First-principles data

| Formula | Symmetry | Theory | Computed band gap [eV] |
|---|---|---|---|
| MgN2Ti | R-3m | DD-RSH-CAM | 1.53 |